Simulation summary

Ca2Au3Zn6 in P-62m, No. 189 was studied in r2SCAN meta-GGA, where its energy above hull equals 44 meV/atom, its cohesive energy equals 2.54 eV/atom, its states at Fermi level equals 0.35 per eV per atom, its unenhanced Sommerfeld coefficient equals 9.0 mJ/(mol K²), its density equals 8.34 g/cm³ and its formation energy with spin-orbit coupling equals -0.440 eV/atom.
Within r2SCAN meta-GGA, Cr2NiRh in P4/mmm is found to have an energy above hull of 5 meV/atom, a cohesive energy of 4.34 eV/atom, a states at Fermi level of 0.86 per eV per atom, an unenhanced Sommerfeld coefficient of 8.12 mJ/(mol K²) and a density of 8.75 g/cm³.
PdCu2Al4 in I4/mmm, No. 139 was studied in r2SCAN meta-GGA, where its energy above hull equals 84 meV/atom, its cohesive energy equals 4.10 eV/atom, its states at Fermi level equals 0.20 per eV per atom, its unenhanced Sommerfeld coefficient equals 3.36 mJ/(mol K²) and its density equals 5.50 g/cm³.
ordered Mg3.5Zn0.5Pd in P3m1, No. 156 was studied in r2SCAN meta-GGA, where its energy above hull equals 105 meV/atom, its cohesive energy equals 2.43 eV/atom, its states at Fermi level equals 0.36 per eV per atom, its unenhanced Sommerfeld coefficient equals 4.25 mJ/(mol K²) and its density equals 3.72 g/cm³.
LaRhPdGa2 in P4/nmm, No. 129 was studied in r2SCAN meta-GGA, where its energy above hull equals 0.0 meV/atom, its cohesive energy equals 4.73 eV/atom, its states at Fermi level equals 0.44 per eV per atom, its unenhanced Sommerfeld coefficient equals 5.15 mJ/(mol K²) and its density equals 8.45 g/cm³.
LaIrPdGe2 in I-4m2, No. 119 was studied in r2SCAN meta-GGA, where its energy above hull equals 84 meV/atom, its cohesive energy equals 5.39 eV/atom, its states at Fermi level equals 0.88 per eV per atom, its unenhanced Sommerfeld coefficient equals 10.35 mJ/(mol K²), its density equals 10.11 g/cm³ and its formation energy with spin-orbit coupling equals -0.804 eV/atom.
Within r2SCAN meta-GGA, CsIrO3 in P63/mmc is found to have an energy above hull of 0.0 meV/atom, a cohesive energy of 4.44 eV/atom, a states at Fermi level of 0.46 per eV per atom, an unenhanced Sommerfeld coefficient of 5.45 mJ/(mol K²), a density of 6.82 g/cm³ and a formation energy with spin-orbit coupling of -1.194 eV/atom.
Within r2SCAN meta-GGA, Mg5IrAu2 in Pbam, No. 55 is found to have an energy above hull of 27 meV/atom, a cohesive energy of 3.27 eV/atom, a states at Fermi level of 0.22 per eV per atom, an unenhanced Sommerfeld coefficient of 4.16 mJ/(mol K²), a density of 8.45 g/cm³ and a formation energy with spin-orbit coupling of -0.460 eV/atom.
Fe14CoNi in Cmmm was studied in r2SCAN meta-GGA, where its energy above hull equals 5 meV/atom, its cohesive energy equals 4.72 eV/atom, its states at Fermi level equals 0.52 per eV per atom, its unenhanced Sommerfeld coefficient equals 19.5 mJ/(mol K²) and its density equals 8.05 g/cm³.
Within r²SCAN+rVV10, Cu2VTe3 in P2_1/m, No. 11 is found to have an energy above hull of 53 meV/atom, a cohesive energy of 3.72 eV/atom, a states at Fermi level of 0.36 per eV per atom, an unenhanced Sommerfeld coefficient of 5.10 mJ/(mol K²), a density of 6.55 g/cm³ and a formation energy with spin-orbit coupling of -0.263 eV/atom.
Within r2SCAN meta-GGA, TiTa6Mo5 in Cmmm is found to have an energy above hull of 19 meV/atom, a cohesive energy of 6.87 eV/atom, a states at Fermi level of 0.91 per eV per atom, an unenhanced Sommerfeld coefficient of 25.8 mJ/(mol K²), a density of 13.32 g/cm³ and a formation energy with spin-orbit coupling of -0.162 eV/atom.
Within r2SCAN meta-GGA, Nb6FeNi in Pm-3, No. 200 is found to have an energy above hull of 56 meV/atom, a cohesive energy of 6.00 eV/atom, a states at Fermi level of 0.97 per eV per atom, an unenhanced Sommerfeld coefficient of 18.32 mJ/(mol K²) and a density of 8.47 g/cm³.